Calculated properties

VNaO2F2 (P21), vacant Na site, defect formation energy minimized over growth conditions; r²SCAN with HSE06 band edges; formation energy with Fermi level in mid gap: 1.53 eV
PdPtCo2 (P4/mmm), non-spin-polarized; hybrid DFT (HSE06); density of states within about 0.4 eV of the Fermi level: 1.003 states/eV per atom
BiLi6KO6 (R-3m), hole carriers; r²SCAN + spin-orbit coupling; Seebeck coefficient at 300 K (doping 1e+18 per cm³): 744 μV/K; Seebeck coefficient at 300 K (doping 1e+19 per cm³): 546 μV/K; Seebeck coefficient at 300 K (doping 1e+20 per cm³): 349 μV/K; Seebeck coefficient at 300 K (doping 1e+21 per cm³): 159 μV/K
Zn3TeO6 (R3); DFT (r2SCAN); electron density of states mass: 0.26 m_e; effective density of conduction states at 300 K: 3.4e+18 per cm³; distance to the next conduction band: 4.31 eV; hole mass: 3.5 m_e; hole density of states mass: 6.6 m_e; effective density of valence states at 300 K: 4.3e+20 per cm³
PtSm2BaO5 (P4/mbm), Zr at the Sm position; hybrid DFT (HSE06) (remark: further charges may be stable; 4f levels left out); transition level above valence band (+1/0): 3.11 eV; transition level below conduction band (+1/0): 0.79 eV; transition level above valence band (0/-1): 3.11 eV; transition level below conduction band (0/-1): 0.78 eV; transition level above valence band (-1/-3): 3.27 eV; transition level below conduction band (-1/-3): 0.63 eV
ZnBa (Pm-3m); DFT (r2SCAN); strongest Raman line efficiency: 0 ×10⁻⁹ per cm per sr; total Raman efficiency: 0 ×10⁻⁹ per cm per sr
AuAlTe2 (Ibam), temperature: 600, bands: hse06, carriers: electrons, doping: 19; AMSET without the carriers' screening of phonons (r²SCAN's bands fitted to HSE06's, with spin-orbit coupling); Seebeck coefficient with 10¹⁹ electrons per cm³ at 600 K by AMSET: -228 μV/K; peak power factor with electrons at 600 K by AMSET: 12.7 μW/(cm K²); peak power factor with electrons at 600 K by AMSET along the best axis: 15.8 μW/(cm K²); ratio of the best axis's peak power factor with electrons at 600 K by AMSET to the worst axis's at that doping: 1.9; peak figure of merit with electrons at 600 K for an assumed lattice: 0.55
La4Se5S (Immm); hybrid DFT (HSE06); calculated band gap: 1.3 eV
AgHg2AlS4 (I-42m), Sr on Ag's site, in the growth that favours it most; r²SCAN with HSE06 band edges; formation energy with Fermi level at valence band top (charge +1): -0.21 eV; formation energy with Fermi level at valence band top (charge 0): 1.34 eV
Ti3P (P42/n), (310) surface; DFT (r2SCAN); work function: 3.4 eV
Rh14FeMo (P4/mmm); DFT (r2SCAN); largest spin moment within a sphere: 3.38 μB
GaLa5Te8 (I-4); r²SCAN+rVV10 and r²SCAN; largest shear thickness coupling k2: 5.4 %; largest clamped film e31f: 0.75 C/m²; largest harvesting figure: 2.0 GPa
Ir2PdZn3 (P4/mmm); BEEF-vdW; calculated band gap: 0.0 eV
Cr2Si (Cmcm); DFT (r2SCAN); largest atomic moment: 2.71 μB; magnetisation: 0.00 T; size of the spin polarisation at Fermi level: 0.00 %
BaCu2MnBr8 (C2/m); r²SCAN+U+rVV10; field gradient Vzz (Ba): 7.22 ×10²¹ V/m²; field gradient's asymmetry (Ba): 0.81; quadrupole coupling size (Ba): 41.2 MHz; highest NQR line (Ba): 22.8 MHz; field gradient Vzz (Cu): -9.72 ×10²¹ V/m²; field gradient's asymmetry (Cu): 0.88
IrNiTi2 (Fm-3m), 193Ir nuclear gamma resonance (NGR) spectrum; DFT (r2SCAN); isomer shift against Ir metal (Ir): 2.61 mm/s; quadrupole splitting (Ir): 0.00 mm/s